DFT results

Crystal  Space group  Case  measured  Theory  Remark  Result
CsCrPuO6  Imma, #74  -  -  r2SCAN+U  -  5p-projected electron count per Cs site in the occupied bands 5.9; normalized first moment of the occupied Cs 5p projected density of states about E_F -7.26 eV; 3d-projected electron count per Cr site in the occupied bands 3.9; normalized first moment of the occupied Cr 3d projected density of states about E_F -3.72 eV; 6d-projected electron count per Pu site in the occupied bands 1.6; normalized first moment of the occupied Pu 6d projected density of states about E_F -4.39 eV
Ti6AuSn  Pm-3, #200  -  -  r2SCAN  -  average volume of titanium atoms by Bader partitioning 13.5 Å^3; average volume of gold atoms by Bader partitioning 28.3 Å^3; average volume of tin atoms by Bader partitioning 27.7 Å^3
Zr3Mo3SiC5  R3m, #160  -  -  anisotropic Eliashberg theory in PBEsol  -  T_c (aniso. Eliashberg) 10.6 K
Bi2MgHfO6  R3, #146  -  -  HSE06  -  ion-clamped dielectric constant 4.91; index of refraction 2.22; birefringence 0.046; normal-incidence reflectivity from ε_∞ 0.143; electronic polarizability 18.3 Å³ per formula unit
ordered AlP0.375As0.5Sb0.125  Pm, #6  -  -  HSE06  -  calculated density 3.337 g/cm³; average nearest-neighbour interatomic distance 2.416 Å; unit-cell parameter a 6.939 Å; lattice constant b 4.003 Å; lattice constant c 13.28 Å; conventional unit-cell parameter β 100.0 °
Pt(110)–single-layer ZrSe2 interface  -  -  -  r2SCAN+rVV10  the sheet didn't stay whole  work per unit area to rigidly separate the interface 1.96 J m-2; interlayer spacing at the contact 2.14 Å; WF of the contact 5.46 eV; vacuum-level shift ΔE_vac upon sheet adsorption -0.291 eV
YMn2Si2C  P4/mmm, #123  -  -  r2SCAN  -  N(E_F) 0.33 per eV per atom
BaMgO2  P4/nmm, #129  N_O, 2c site (0.25, 0.25, 0.66), most favorable growth conditions for this defect  -  r2SCAN with HSE06 band edges  -  formation energy ΔE_f with the Fermi level at the center of the bandgap 1.23 eV
Ba2YFeO5  P21/c, #14  -  -  r2SCAN+U  -  average on-site force constant of Ba 98 N/m; average on-site force constant of Y 238 N/m; average on-site force constant of Fe 347 N/m; average on-site force constant of O 147 N/m
Hf2CoGa  P21/m  -  -  r2SCAN  The state that began with all its spins parallel has lost its moments, and lies 20 meV per spin above this order in r2SCAN, which is far less than parallel spins do in the model. So its spins don't follow the model, and none of these values can be relied on  mean-field ordering temperature 162 K; magnon energy bandwidth 120 meV; max. magnon speed 56 km s⁻¹
Rb4TlBr5  I4/m  -  -  r2SCAN+rVV10  -  elastic constant C11 37.1 GPa; elastic constant C12 9.8 GPa; elastic constant C13 3.9 GPa; elastic constant C33 42.7 GPa; elastic constant C44 3.2 GPa; elastic constant C66 9.1 GPa
Mo3Se2S4  P3m1, #156  -  -  r2SCAN  signs depend on the cell's orientation  nonlinear optical coefficient d33 -8.39 pm/V; nonlinear optical coefficient d31 3.60 pm/V; nonlinear optical coefficient d22 2.46 pm/V
MnAl2Te4  Fd-3m, #227  -  -  r2SCAN+rVV10  -  heat of formation -0.49 eV/atom
In3Al2P3Sb2  Imm2  +1% uniaxial strain along [100]  -  r2SCAN  -  unit-cell parameter a 4.286 Å; lattice constant b 4.243 Å; lattice constant c 29.74 Å; calculated density 4.513 g/cm³; average nearest-neighbour interatomic distance 2.555 Å; minimum distance from Al to its nearest neighbors 2.435 Å
GaAlO3  R32, #155  p-type conduction  -  HSE06 + SOC  -  largest ratio of power factor to scattering time at 300 K 24 ×10¹⁰ W/(m K² s); largest ratio of power factor to scattering time at 600 K 50 ×10¹⁰ W/(m K² s); largest ratio of power factor to scattering time at 900 K 59 ×10¹⁰ W/(m K² s)
MgAgIn2  P4/mmm  spin-orbit: if heavy  -  anisotropic Eliashberg theory in r2SCAN  -  T_c (anisotropic Eliashberg, r2SCAN, any SOC correction included) 1.0 K
CaIn2S4  Cccm, #66  -  CaIn2S4 (Fd-3m): band gap 1.98 eV  vdW-DF-cx  -  computed direct gap E_g,dir 2.260 eV
K4BeAs2  R-3m  -  -  r2SCAN+rVV10 shifted to the HSE06 gap  -  refractive index for 589 nm light polarised normal to the c axis 2.31; n (E ∥ c, λ = 589 nm) 2.85
Mg2VN3  Cmc21, #36  -  -  derived from AMSET without the carriers' screening of phonons (r2SCAN's bands fitted to HSE06's, with spin-orbit coupling), and from the phonons' Boltzmann equation (r2SCAN+rVV10)  -  maximum p-type thermoelectric figure of merit at 900 K (κ_L scaled from 300 K) 0.067
LaAgSn  P-6m2  -  -  r2SCAN  -  R at λ = 450 nm 41 %; R at λ = 550 nm 49 %; R at λ = 633 nm 46 %; R at λ = 650 nm 47 %
TeSe3O  P1, #1  -  -  HSE06 + SOC  -  equilibrium electron-hole pair density of the undoped crystal at 900 K 2.3e+15 cm⁻³
Hf6Zr2Mn  P-62m  -  -  r2SCAN  -  mean net atomic charge of Hf from Bader analysis 0.29 e; mean net atomic charge of Zr from Bader analysis -0.30 e; mean net atomic charge of Mn from Bader analysis -1.17 e
ordered Fe3Ge0.5Si0.5  P4/mmm, #123  -  -  r2SCAN  -  ε_2 at 633 nm 19
vertical Cu2WS4/GaSe heterostructure of monolayers  -  -  -  r2SCAN+rVV10  -  interlayer binding energy per unit area 12.01 meV Å⁻²; d_int 3.364 Å; interlayer dipole step 0.039 eV
Ag2CdSiTe3Se  Cm, #8  -  -  r2SCAN+rVV10  -  max. phonon frequency 391 cm^-1; maximum ω_LO(Γ) 390 cm^-1; arithmetic mean of the phonon frequencies 130 cm^-1; Debye characteristic temperature from the first moment of the phonon spectrum 250 K; width of the largest phonon bandgap 158 cm^-1; vibrational zero-point energy 24.2 meV per atom
CsRh5Se8  C2/m, #12  -  -  r2SCAN  -  mean net atomic charge of Cs from Bader analysis 0.81 e; mean net atomic charge of Rh from Bader analysis 0.35 e; mean net atomic charge of Se from Bader analysis -0.32 e
Ba2NiOsO6  Fm-3m  189Os Mössbauer spectrum  -  r2SCAN  -  osmium isomer shift δ_IS (rel. to Ir-189 source) -0.67 mm/s; e²qQ for Os 0.00 mm/s
Ca3As4  Fdd2, #43  temperature: 300 K  -  r2SCAN+rVV10  -  lattice heat conductivity 2.1 W/mK; lattice thermal conductivity κ_l in the absence of isotopic disorder 2.1 W/mK; phonon thermal conductivity for a grain size of 100 nm 1.4 W/mK; thermal diffusivity α (lattice only) 1.3 mm²/s; volumetric specific heat at constant volume 1.61 MJ/(m³ K); C_v-weighted anharmonic phonon linewidth as % of frequency 1.9
PbYSbI2  P3m1  -  -  r2SCAN+rVV10  -  nearest-neighbour Y–Sb distance 3.04 Å; nearest-neighbour Y–I distance 3.17 Å; nearest-neighbour Pb–Sb distance 3.20 Å; nearest-neighbour Pb–I distance 3.26 Å
Ta4Ni3  Cmmm, #65  neutral Vac_Ta (14-fold site), 28-atom supercell  -  r2SCAN  -  average nearest-neighbor outward relaxation at the defect site -0.034 Å; maximum host-atom displacement 0.340 Å
NbRhGe  F-43m, #216  As_Ge  -  HSE06  further charges may be stable  (+/0) charge transition level above the VBM 1.34 eV; (+/0) charge transition level below the CBM 0.00 eV
PdNiP  -  (100) film, about 14 Å thick (on the ordered crystal's own axes), with Pt for the outermost Ni  -  PBEsol  -  electronic density of states near the Fermi level (within about 0.2 eV) 0.414 states/eV per atom